Computed values

Compound, Space group, Functional, Remark, Result
titanium monoselenide (10-10)/potassium auride oxide (110) junction, -, r2SCAN+rVV10, this method failed a lab check: work of separation, work of separation 0.335 J/m²
AlB4Be, P6/mmm, G₀W₀@r2SCAN, -, lifetime of electrons at 2 eV by G0W0 16.9 fs; inelastic mean free path of electrons at 2 eV by G0W0 23.1 nm; inelastic mean free path of electrons at 5 eV by G0W0 4.9 nm; lifetime of holes at 2 eV by G0W0 13.9 fs; inelastic mean free path of holes at 2 eV by G0W0 15.6 nm
4H-BaMnO2, -, DFT (r2SCAN), -, Neel temperature 393 K; mean field temperature 1040 K; Curie Weiss temperature -980 K; magnon bandwidth 129 meV; fastest magnon speed 39 km/s; slowest magnon speed 21 km/s
K2CuP, Cmcm, r2SCAN+rVV10, -, elastic constant (C44) 28.6 GPa; elastic constant (C55) 9.2 GPa; elastic constant (C66) 5.2 GPa